compound & space group & theory & result \\
\hline
tetragonal Fe2NiSi & P4/mmm & PET-OMat-S (machine-learned potential) & unit cell volume (Z = 1) 44.63 Å³ \\
TiNiSi-type TiPtGe & - & DFT-r2SCAN & unit cell volume (Z = 4) 186.8 Å³; volume per atom 15.56 Å³ \\
NaUO2Br2 & Amm2 & r2SCAN+U & unit cell volume (Z = 2) 307.6 Å³ \\
triclinic C26H24CdF2N8O10 & P-1 & r2SCAN+rVV10 & unit cell volume 675.9 Å³; number of formula units Z 1; volume per atom 9.520 Å³ \\
monoclinic ordered ZnS0.25Se0.75 & Pc & DFT-HSE06 & unit cell volume (16 atoms) 357.1 Å³ \\
cubic InN (indium nitride) & F-43m & DFT-PBE & unit cell volume (Z = 4) 130.7 Å³ \\
CuTaF6 & C2/m & r2SCAN+rVV10 & unit cell volume (16 atoms) 214.9 Å³ \\
rhombohedral LuHBr & R-3m & r2SCAN+D3(BJ) & unit cell volume (hexagonal axes, 18 atoms) 334.6 Å³ \\
AgMnO4 & I41/a & DFT-r2SCAN & unit cell volume 293.8 Å³; number of formula units Z 4; volume per atom 12.24 Å³ \\
BiCdO3 & R3 & r2SCANh & unit cell volume (hexagonal axes, 30 atoms) 427.8 Å³ \\
Li2SiO3 & Cmc21 & DFT (LDA) & unit cell volume 224.3 Å³; number of atoms in the cell 24 \\
cubic Fe5Mn3 & Im-3m & MACE-MPA-0 (machine-learned potential) & unit cell volume (Z = 2) 179.1 Å³; volume per atom 11.19 Å³ \\
monoclinic Y3O3(O2)2 & Cm & r2SCAN+rVV10 & unit cell volume 262.0 Å³; number of formula units Z 2 \\
C40 VSi2 & P6422 & r2SCAN+D4 & unit cell volume (9 atoms) 111.3 Å³ \\
orthorhombic Fe4CoPt2Ni & Amm2 & EAM (force field) & unit cell volume (Z = 2) 187.5 Å³; volume per atom 11.72 Å³ \\
tetragonal SrZn2Sn2 & P4/nmm & DFT-r2SCAN & unit cell volume (10 atoms) 243.6 Å³; volume per atom 24.36 Å³ \\